QSGW with the vertex predicts that Ca2PbTiO6 [P21/c, #14] has a band gap by QSGW with the vertex of 4.41 eV and a least direct gap by QSGW with the vertex of 4.68 eV.